Calculated properties

C16H14Br2N2O2 (space group P21/c) / r2SCAN+rVV10 / electron effective mass along the b axis: 1.2 m_e / electron effective mass m* along a direction tilted 17° from the reciprocal axis a*: 6.4 m_e / effective mass mn* for electrons 17° away from the c axis: 11 m_e
C15H6CuN7S (space group Pmn2_1, #31) / r2SCAN+rVV10 / average QTAIM atomic volume of Cu: 13.2 Å^3 / average QTAIM atomic volume of C: 10.0 Å^3 / average QTAIM atomic volume of N: 19.2 Å^3 / average QTAIM atomic volume of H: 5.9 Å^3 / average QTAIM atomic volume of S: 27.5 Å^3